First-principles data

Mg6PdIn3 in P2_1/m, no. 11, (31-1) surface by BEEF-vdW, on RPBE's structures -> adsorption energy ΔE_ads of OH calculated with the BEEF-vdW functional -1.87 eV, adsorption energy ΔE_Cl calculated with the BEEF-vdW functional -2.07 eV, ΔΔE_ads(Cl − OH) from DFT with BEEF-vdW -0.20 eV